First-principles data

compound & space group & method & result \\
\hline
Ir-Al compound IrAl$_3$ & Pm$\bar{3}$m, No. 221 & PET-OMAD-S (machine-learned potential) & unit cell volume (4 atoms) 57.16 Å³ \\
Al$_4$P$_3$As & Amm2, No. 38 & PET-OMat-S (machine-learned potential) & cell volume (16 atoms) 344.1 Å³; volume per atom 21.51 Å³ \\
TiMoSeTe3 & C2/m & rVV10 & conventional cell volume (24 atoms) 616.0 Å³; volume per atom 25.67 Å³ \\
NaTe (sodium telluride) & R3m, No. 160 & GGA-PBEsol & volume of the conventional unit cell (hexagonal axes, 12 atoms) 376.6 Å³ \\
GaCdZn$_2$Rh$_8$Sc$_4$ & I4/mmm, No. 139 & GGA-PBEsol & unit cell volume 477.3 Å³; number of formula units Z 2; volume per atom 14.92 Å³ \\
Y3AlN4 & Pmn21 & r²SCAN & volume of the conventional unit cell (32 atoms) 439.4 Å³ \\
SnCdAg$_2$S$_2$Se$_2$ & Aem2, No. 39 & r²SCAN & unit cell volume (Z = 4) 849.2 Å³ \\
ottemannite (Sn2S3) & Pnma & GGA-PBE & unit cell volume 511.2 Å³; number of formula units Z 4 \\